Computed values

r2SCAN+rVV10 run on K2MnHf3S8 in R3m finished: cohesive energy per atom with spin-orbit coupling (SOC) = 5.17 eV per atom
DFT-r2SCAN run on TaNi₁₄Si (tantalum nickel silicide) in P4/mmm, No. 123 finished: cohesive energy per atom with spin-orbit coupling (SOC) = 4.89 eV per atom
DFT-r2SCAN run on zinc tantalate (ZnTa₂O₆) in P321, No. 150 finished: cohesive energy per atom with spin-orbit coupling (SOC) = 6.50 eV per atom
DFT-r2SCAN run on H₂HfS in R3m, No. 160 finished: cohesive energy per atom with spin-orbit coupling (SOC) = 4.40 eV per atom
r2SCAN+rVV10 run on C₁₀H₁₀N₄PtS₄ in P1̄, No. 2 finished: cohesive energy per atom with spin-orbit coupling (SOC) = 4.72 eV per atom
DFT-r2SCAN run on Hf₃N₂O₃ in Cm, No. 8 finished: cohesive energy per atom with spin-orbit coupling (SOC) = 7.45 eV per atom
DFT-r2SCAN run on Sc₃PtN (scandium platinum nitride) in Cmcm, No. 63 finished: cohesive energy per atom with spin-orbit coupling (SOC) = 5.79 eV per atom
DFT-r2SCAN run on HfNbO₄ (hafnium niobium oxide) in Cmmm, No. 65 finished: cohesive energy per atom with spin-orbit coupling (SOC) = 7.15 eV per atom
DFT-r2SCAN run on NaOsF₆ (sodium osmium fluoride) in Fm3̄m, No. 225 finished: cohesive energy per atom with spin-orbit coupling (SOC) = 4.12 eV per atom